r²SCAN gives Al2Ni (C2/m, No. 12) a unit cell volume (Z = 4) of 159.0 Å³. r²SCAN predicts that anatase-type SnO2 (I41/amd, No. 141) has a cell volume of 164.0 Å³ and a number of atoms in the cell of 12. SevenNet-0 (machine-learned potential) predicts that LiNbO3-type ZnGeO3 (R3c) has a cell volume V (hexagonal axes) of 299.4 Å³ and a number of formula units Z of 6. r2SCAN+rVV10 predicts that delafossite AgLuO2 has a cell volume (hexagonal axes) of 184.9 Å³ and a number of formula units Z of 3. r²SCAN predicts that B2 AgMg (Pm-3m, No. 221) has a unit cell volume of 35.87 Å³ and a number of atoms in the cell of 2. r²SCAN predicts that RhAlTi2 (P4/mmm, No. 123) has a unit cell volume (Z = 1) of 60.39 Å³ and a volume per atom of 15.10 Å³. HSEsol predicts that Mo5Sc (C2/m, No. 12) has a unit cell volume (Z = 2) of 188.8 Å³. r2SCAN+rVV10 predicts that Ni2Se3S (R-3) has a unit-cell volume (hexagonal axes) of 625.3 Å³ and a number of atoms in the cell of 36. r²SCAN predicts that ScCr6Ge6 (P6/mmm) has a unit cell volume of 179.1 Å³, a number of formula units Z of 1 and a volume per atom of 13.78 Å³. HSE06 predicts that Mg2GeO4 (Fd-3m) has a volume of the conventional unit cell of 559.9 Å³ and a number of atoms in the cell of 56. PET-OMAD-S (machine-learned potential) predicts that Cd3Zn3S2Te4 (Cm) has a conventional cell volume of 666.9 Å³ and a number of formula units Z of 2. r2SCAN+SOC predicts that Pt2Nb3Ta3 (Pmm2, No. 25) has a cell volume of 137.8 Å³ and a number of atoms in the cell of 8. SOGGA11 predicts that Mg2Sc2Ni (Fmmm) has a cell volume of 436.6 Å³, a number of atoms in the cell of 20 and a volume per atom of 21.83 Å³. r²SCAN predicts that MnCoO4 (P-421m, No. 113) has a unit cell volume of 105.8 Å³, a number of atoms in the cell of 12 and a volume per atom of 8.820 Å³. r²SCAN predicts that PtPd2RhFe2 (Pmc21, No. 26) has a cell volume of 170.2 Å³, a number of formula units Z of 2 and a volume per atom of 14.18 Å³. PBEsol predicts that HfZr4 (Immm) has a cell volume (10 atoms) of 220.2 Å³.